Task: estimate the SevenNet-l3i5 (machine-learned potential) result for Sr2HfTiO6 (Pmm2).
Answer: unit-cell volume 134.1 Å³, number of atoms in the cell 10 and volume per atom 13.41 Å³

Q: What does optPBE-vdW give for YPo (Fm-3m)?
A: The unit cell volume (Z = 4) is 257.7 Å³.